According to r²SCAN+rVV10, ilmenite-type CaSnO3(0001) with a β-TeO3(0001) overlayer has an ideal work of separation of 1.11 J/m², a d_min (film–substrate) of 2.27 angstrom and an interfacial dipole energy of 4.60 eV. According to r²SCAN+rVV10, rhombohedral CdCN2(01-12) with a cubic LaTe(100) overlayer (remark: this method failed a lab check: work of separation) has an ideal work of separation of 0.999 J/m². According to r²SCAN+rVV10, F-43m InSb(100) on R-3m AgInO2(01-12) has an ideal work of separation of 0.868 J/m², a d_min (film–substrate) of 2.15 angstrom and an interfacial dipole energy of -0.148 eV. According to r²SCAN+rVV10, cubic LaRh2(100) with a cubic LuMg(100) overlayer has an ideal work of separation of 3.79 J/m², a d_min (film–substrate) of 2.62 angstrom and a ΔΦ (LuMg relative to LaRh2) of -0.12 eV.